DFT results

r2SCAN predicts that cubic Ba2BiTaO6 in Fm-3m has a distance between the nearest tantalum and oxygen atoms of 1.99 Å, a distance between the nearest bismuth and oxygen atoms of 2.32 Å and a distance between the nearest barium and oxygen atoms of 3.05 Å.
r2SCAN+U gives LiMnFeO4 in Imma, No. 74 a calculated density of 4.26 g/cm^3 and a decomposition energy ΔEd (compound minus competing phases) of 19 meV atom⁻¹.